Calculated properties

When Pd₃Cs₂Te₄ in Fmmm is calculated with r2SCAN+rVV10, the Cv (T = 50 K) is 122.4 J/(mol K), the Cv (T = 100 K) is 181.8 J/(mol K), the Cv (T = 200 K) is 211.5 J/(mol K), the Cv (T = 298 K) is 218.7 J/(mol K), the Cv (T = 600 K) is 223.2 J/(mol K) and the Cv (T = 1000 K) is 224.1 J/(mol K).